Calculated properties

Formula	Space group	Functional	Remark	K/μ	Speed of sound (longitudinal) [km/s]	Shear wave velocity [km/s]	Average sound velocity [km/s]	θ$_D$ [K]	Lower limit of lattice thermal conductivity [W m-1 K-1]
zirconium cobalt silicide (Zr$_2$CoSi$_2$)	C2/m, #12	DFT-r2SCAN	metallic, and in good metals electrons carry most of the heat	1.51	6.99	4.15	4.60	543	1.3
MoRh2Cu	Pmmn	DFT-r2SCAN	metallic, and in good metals electrons carry most of the heat	2.81	5.86	2.88	3.23	404	1.1
AlCuGe$_2$S$_6$	C2/c, #15	DFT-r2SCAN	-	1.55	3.97	2.34	2.59	275	0.61
Ba6Co5O15	P1	r²SCAN+U	-	2.11	5.32	2.87	3.20	394	1.1
Ca$_2$MgO$_6$Sb	P2$_1$/c, #14	DFT-r2SCAN	-	2.29	6.87	3.61	4.04	526	1.5
CrGeSe$_3$	R$\bar{3}$, #148	r²SCAN+rVV10	-	1.67	3.57	2.06	2.29	242	0.54
tantalum aluminum boride (Ta$_4$AlB)	P4/mcc, #124	DFT-r2SCAN	metallic, and in good metals electrons carry most of the heat	1.59	5.36	3.14	3.48	417	1.1
Rh$_2$IrPt$_2$ intermetallic	Immm, #71	DFT-r2SCAN	metallic, and in good metals electrons carry most of the heat	2.11	5.17	2.78	3.11	380	1.0
hafnium telluride (HfTe$_2$)	P6$_3$mc, #186	r²SCAN+rVV10	-	1.59	2.56	1.50	1.66	157	0.31
Sb$_3$Se$_8$V	R$\bar{3}$m, #166	r²SCAN+rVV10	metallic, and in good metals electrons carry most of the heat	1.65	3.32	1.92	2.14	215	0.46
cesium magnesium tin arsenide (Cs$_2$Mg$_3$SnAs$_4$)	Cm, #8	r²SCAN+rVV10	-	1.60	3.86	2.25	2.50	240	0.48
Ti$_6$IrZn$_5$ intermetallic	Cmmm, #65	DFT-r2SCAN	metallic, and in good metals electrons carry most of the heat	2.80	5.31	2.61	2.93	353	0.96
strontium calcium oxide (Sr$_3$CaO$_4$)	Pm$\bar{3}$m, #221	DFT-r2SCAN	-	1.54	6.28	3.70	4.10	481	1.2
Ge$_3$La$_2$Pd$_4$Sb	P$\bar{4}$m2, #115	DFT-r2SCAN	metallic, and in good metals electrons carry most of the heat	3.82	4.18	1.84	2.08	226	0.59
copper cadmium gallium selenide (CuCd$_2$GaSe$_4$)	I$\bar{4}$2m, #121	r²SCAN+rVV10	-	3.04	3.97	1.90	2.13	218	0.51
NiPt$_2$Sn$_4$ intermetallic	C2/m, #12	DFT-r2SCAN	metallic, and in good metals electrons carry most of the heat	2.95	3.65	1.76	1.98	215	0.53